First-principles data

Ti3Rh5/Ge(111) Schottky junction | r2SCAN | specific interface energy γ_i: 0.57 J/m2
orthorhombic CuSbS2(001) on a cubic SrZrO3(100) substrate | r2SCAN+rVV10 with HSE06 band edges | VBM of CuSbS2 relative to SrZrO3: 1.13 eV | CBM of CuSbS2 relative to SrZrO3: -2.08 eV
tetradymite-type Bi2TeSe2, nitrogen incorporated on the tellurium sublattice, at the allowed chemical potentials that minimize its formation energy | r2SCAN+rVV10 with HSE06 band edges | midgap formation energy: 3.25 eV
rhombohedral InB3N3P in R3m | r2SCAN-L | m_e*: 0.41 m_e
ilmenite-type MgGeO3, chlorine incorporated on the oxygen sublattice, at the allowed chemical potentials that minimize its formation energy | r2SCAN with HSE06 band edges (remark: further charges may be stable) | formation energy at the VBM for charge state +1: -0.39 eV | formation energy at the VBM for charge state -1: 10.87 eV
rhombohedral Sc2AsTe in R-3m, under uniaxial strain of +3% in the [11-20] direction | PBEsol | volume: 22.4 Å3/atom
Cs2YGaBr6 in P21/c | r2SCAN+rVV10 | density of states effective mass for electrons: 1.2 m_e | conduction-band effective DOS at 300 K: 3.5e+19 cm^-3 | splitting between the lowest and second-lowest conduction bands: 0.00 eV | hole eff. mass: 0.83 m_e | m_h* (DOS): 1.5 m_e | effective DOS N_v (T = 300 K): 4.7e+19 cm^-3
triclinic CaSi7P10 in P1 | r2SCAN | ion-clamped dielectric constant (r²SCAN): 10.23
CdI2-type VI2 in P-3m1 | DD-r2SCANH | maximum site-projected spin moment: 2.834 μ_B
Ba2RuH6 in Fm-3m | HSE06 | calculated smallest direct gap: 3.43 eV
tetragonal ScMg2Hf in P4mm | r2SCAN (remark: metallic, and in good metals electrons carry most of the heat) | B/G: 1.34 | v_l: 4.84 km/s | transverse elastic wave velocity v_t: 2.96 km/s | average speed of sound: 3.27 km/s | characteristic Debye temperature Θ: 344 K | minimum lattice contribution to the thermal conductivity: 0.75 W/mK
trigonal InGa3P2Sb2 in P3m1, +3% isotropic strain within the (0001) plane | r2SCAN | wavenumber of the lowest-lying optical phonon at the Brillouin zone centre (negative if imaginary): 40.32 cm⁻¹
tetragonal MgGaTiO4 in P4122 | r2SCAN | AFM ordering temperature (T_N): 31 K | mean-field critical temperature: 178 K | Curie-Weiss temperature θ_CW: -140 K | energy span of the magnon dispersion: 126 meV | maximum spin-wave velocity: 35 km/s | minimum spin-wave velocity: 9.4 km/s
orthorhombic BaLaCu10 in Pmmm | r2SCAN | N_5d(E_F) of Ba in states/(eV·Ba atom): 0.64 | N_5d(E_F) of La in states/(eV·La atom): 1.24 | N_4f(E_F) of La in states/(eV·La atom): 0.074 | N_3d(E_F) of Cu in states/(eV·Cu atom): 0.12
monoclinic Cu3RuF8 in C2 | r2SCAN | magnetic moment on the ruthenium atom: 0.70 μ_B
cubic V13O16 in I-43m | r2SCAN | bulk modulus B: 178 GPa
orthorhombic ZrGe in Cmcm | r2SCAN | ε″ (interband, 0.5 eV): 55 | ε″ (interband, 0.75 eV): 41 | ε″ (interband, 1 eV): 32 | ε″ (interband, 1.25 eV): 27 | ε″ (interband, 1.5 eV): 22 | ε″ (interband, 2 eV): 19
orthorhombic LaY2Mg3Pt3 in Amm2 | r2SCAN | volume: 22.0 Å3/atom
tetragonal RuNbO4 in I41md | r2SCAN | absolute value of the nuclear quadrupole coupling constant of niobium: 58.6 MHz | highest NQR transition frequency for Nb: 9.69 MHz
tetragonal Co3Ga in P4/mmm, (111)-oriented surface | r2SCAN | WF: 4.86 eV
monoclinic Li4CoPtO6 in C2 | r2SCAN+U | saturation magnetization: 0.11 T
monoclinic Rb3CoF6 in C2/m | r2SCAN+U and HSE06 | static ε_r: 7.0
glassy In2O3-SiO2 (molar ratio 72.4:27.6) | r2SCAN+rVV10 (remark: a learned potential made the glass) | average BEC of In: 3.25 e | average BEC of O: -2.06 e | average BEC of Si: 3.27 e
tetragonal Sr2MnSi2O7 in P-421m | r2SCAN+U | thermal pressure coefficient along the a axis at 300 K: 2.5 MPa/K | thermal pressure coefficient along the b axis at 300 K: 2.5 MPa/K | c-axis thermal pressure coefficient at 300 K: 2.6 MPa/K